DFT results

## monoclinic rubidium mercury sulfide (Rb4HgS3) in Cc, #9
DFT-r2SCAN results
unit cell volume: 1154 Å³
number of atoms in the cell: 32
volume per atom: 36.05 Å³

## orthorhombic lithium iron phosphide (Li5Fe6P6) in Cmm2, #35
DFT-r2SCAN results
conventional cell volume: 503.2 Å³
number of atoms in the cell: 34
volume per atom: 14.80 Å³

## tetragonal Au2BeSiTe4 in I-42m, #121
mBEEF results
unit cell volume: 432.1 Å³
number of atoms in the cell: 16
volume per atom: 27.01 Å³

## TaWO5 in C2/c
r2SCAN+U results
conventional cell volume (28 atoms): 340.5 Å³
volume per atom: 12.16 Å³

## indium monoantimonide-IV in Cmcm, #63
PET-MAD-S 1.6 (machine-learned potential) results
unit cell volume (Z = 12): 683.9 Å³

## tetragonal intermetallic Hf2NiRh5 in P4/mmm, #123
DFT-r2SCAN results
unit cell volume (Z = 1): 117.1 Å³

## TaNbW2S2O6 in Cm
DFT-PBEsol results
volume of the conventional unit cell: 311.5 Å³
number of formula units Z: 2

## InGaTe5 in I-4
DFT (LDA) results
volume of the conventional unit cell: 434.7 Å³
number of atoms in the cell: 14
volume per atom: 31.05 Å³